VV (q = 0) in 3C-SiC with strain components (+2%, +2%, +1.5%) by our DFT code (PBE) -> ZPL position 1.259 eV, Huang-Rhys (HR) factor S 0.907, Δμz -3.35 D
NV⁻ in 3C-SiC with side C+C+C at (−1.2, −1.2, 0)% strain by VASP (PBE, k-mesh) -> ZPL position 0.7860 eV, Huang-Rhys (HR) factor S 0.546